Ta₂CrS₆ (No. 12), freestanding sheet, 1 ML | r2SCAN+D3(BJ) | cleavage energy 0.4 J/m2
Ti₂VSn₂S₁₀ (No. 12), freestanding sheet, 1 ML | r2SCAN+D3(BJ) | cleavage energy 0.3 J/m2